First-principles data

Formula	Space group	Theory	Result
CuNaAsO4	P21/c, no. 14	r²SCAN	gap slope with pressure 14.0 meV/GPa; calculated gap slope with log volume -1.17 eV; calculated least direct gap slope with log volume -1.10 eV; log moment slope with log volume -0.08; hydrostatic bulk modulus 83.4 GPa
Zn5RuHf6	Cmmm, no. 65	r²SCAN	interband ε2 (3 eV) 14; interband ε2 (5 eV) 9.6
Zn6CuNiBa2	Fm-3m, no. 225	r²SCAN	states at the Fermi level per eV per atom of its element (Ba 5d) 1.68; states at the Fermi level per eV per atom of its element (Ni 3d) 0.53; states at the Fermi level per eV per atom of its element (Cu 3d) 0.088; states at the Fermi level per eV per atom of its element (Zn 3d) 0.009
SnRhRuMn	F-43m, no. 216	r²SCAN	nearest neighbours (Mn–Rh) 2.70 Å; nearest neighbours (Mn–Ru) 2.70 Å; nearest neighbours (Ru–Sn) 2.70 Å